First-principles data

Within r2SCAN, Ba7Pt5 [C2/m] is found to have a density of states at the Fermi level of 0.49 per eV per atom. Within r2SCAN+rVV10, LaPu₂I₆ [C2/m] is found to have a density of states at the Fermi level of 0.64 per eV per atom. Within r2SCAN, AuGeS [Amm2] is found to have a density of states at the Fermi level of 0.36 per eV per atom. CrZn₇ [Fm3̄m] was studied in r2SCAN, where its density of states at the Fermi level equals 0.28 per eV per atom. Cu₂InSe₃ [Cc] was studied in r2SCAN, where its density of states at the Fermi level equals 0.47 per eV per atom. Ca₃Pt₂Ge₂ [Pbcm] was studied in r2SCAN, where its density of states at the Fermi level equals 0.36 per eV per atom. Within r2SCAN+rVV10, Sr2ZnBi2 [Ibam] is found to have a density of states at the Fermi level of 0.027 per eV per atom. Within r2SCAN, VRh2Cu [Pmmn] is found to have a density of states at the Fermi level of 0.52 per eV per atom. Within r2SCAN, Y6NiPt [Pmc21] is found to have a density of states at the Fermi level of 0.91 per eV per atom. Within r2SCAN+rVV10, TiSbS₄ [C2/m] is found to have a density of states at the Fermi level of 0.34 per eV per atom. Within r2SCAN, Ca₃Ir₂Al₂ [Pbcm] is found to have a density of states at the Fermi level of 0.42 per eV per atom. Within r2SCAN+rVV10, BaCaPtAl [R3m] is found to have a density of states at the Fermi level of 0.75 per eV per atom.